Mn4CrSe8 (R-3m) by r2SCAN -> net magnetic moment 18.00 μB/formula unit
Ni2PCl (P3m1) by revTPSS (remark: another spin order may be lower) -> net moment 0.69 μB/formula unit